## Ni4AgAl5 (P4/mmm, no. 123)
r²SCAN+rVV10 results
conventional cell volume: 125.2 Å³
number of formula units Z: 1

## Hf3SnO8 (Amm2)
DFT (PBEsol) results
conventional cell volume (Z = 2): 266.6 Å³

## Li2Mg2S3 (R-3m, no. 166)
DFT (r2SCAN) results
conventional cell volume (hexagonal axes): 345.7 Å³
number of atoms in the cell: 21
volume per atom: 16.46 Å³

## chalcopyrite ZnSnP2 (I-42d, no. 122)
PET-OMAD-S (machine-learned potential) results
conventional cell volume (Z = 4): 356.5 Å³

## B2 RuAl
WC results
conventional cell volume (2 atoms): 26.64 Å³
volume per atom: 13.32 Å³

## MoAl15Bi8As8 (C2, no. 5)
r²SCAN+rVV10 results
conventional cell volume: 1722 Å³
number of atoms in the cell: 64

## BiPO4 (Cmcm)
DFT (r2SCAN) results
conventional cell volume: 342.7 Å³
number of formula units Z: 4

## V6GaPt (Pm-3)
DFT (PBEsol) results
conventional cell volume (Z = 1): 106.5 Å³

## rock-salt TaC
r²SCAN+rVV10 results
conventional cell volume: 88.87 Å³
number of formula units Z: 4

## Hf3Pt2PdAl3 (P-62m)
DFT (r2SCAN) results
conventional cell volume (Z = 1): 156.3 Å³

## Rh5Ge3 (P-3m1)
DFT (r2SCAN) results
conventional cell volume: 720.0 Å³
number of atoms in the cell: 48
volume per atom: 15.00 Å³

## Hg3MoN4 (Pmn21, no. 31)
PET-OMat-S (machine-learned potential) results
conventional cell volume: 264.0 Å³
number of atoms in the cell: 16

## TeO2 (P3121)
r²SCANh results
conventional cell volume: 140.8 Å³
number of formula units Z: 3
volume per atom: 15.65 Å³

## Pd5AgZn6 (Cmmm, no. 65)
DFT (r2SCAN) results
conventional cell volume: 340.3 Å³
number of formula units Z: 2

## In2Ga3As5 (Imm2, no. 44)
MACE-MPA-0 (machine-learned potential) results
conventional cell volume (20 atoms): 521.2 Å³

## AgAlSi2As4 (I-4)
DFT (r2SCAN) results
conventional cell volume (Z = 2): 356.0 Å³
volume per atom: 22.25 Å³

## Sr4RhAg3 (R-3m)
hybrid DFT (HSE06) results
conventional cell volume (hexagonal axes): 692.9 Å³
number of atoms in the cell: 24

## K2Cr4O13 (Pc)
r²SCAN+U results
conventional cell volume: 602.7 Å³
number of formula units Z: 2

## Ta5VPd2 (P-4m2)
PET-OMat-S (machine-learned potential) results
conventional cell volume: 135.3 Å³
number of atoms in the cell: 8
volume per atom: 16.92 Å³

## YZnIn5 (P4/mmm, no. 123)
DFT (r2SCAN) results
conventional cell volume: 170.0 Å³
number of atoms in the cell: 7

## CuCPS (Pm, no. 6)
DFT (r2SCAN) results
conventional cell volume (8 atoms): 149.0 Å³

## AlZn3 (R-3m)
hybrid DFT (HSE06) results
remark: doubtful: it relaxed to a cell whose proportions differ from the given one's by over 8%
conventional cell volume (hexagonal axes): 189.0 Å³
number of formula units Z: 3

## Pb3LaTa3O12 (R3m)
PET-OMAD-S+D3(BJ) (machine-learned potential) results
conventional cell volume (hexagonal axes): 742.7 Å³
number of formula units Z: 3
volume per atom: 13.03 Å³

## W2NbGe2Si4 (Fmm2, no. 42)
DFT (PBEsol) results
conventional cell volume (Z = 4): 511.8 Å³